Computed values

PdNi2Zn [#123] / rMS-RPBEl (remark: another spin order may be lower) / net magnetic moment 1.37 μB per formula unit
Cr2AlN [#194] / r2SCAN+rVV10 (remark: another spin order may be lower) / magnetic moment 4.48 μB per formula unit
BaPdO2 [#123] / r2SCAN / net moment 0.00 μB/formula unit
Ni4Zn3Al [#139] / r2SCAN / total magnetic moment 0.00 μB per formula unit
Ba3O2(O2) [#186] / r2SCAN / total spin moment 0.00 μB per formula unit
FeF3 [Pmma] / r2SCAN+U / total magnetic moment 0.00 μB/formula unit
Mg4NiIn [P4/mmm] / r2SCAN / magnetic moment 0.00 μB per formula unit
LuCo3 [R-3m] / LDA / net magnetic moment 1.2 μB/formula unit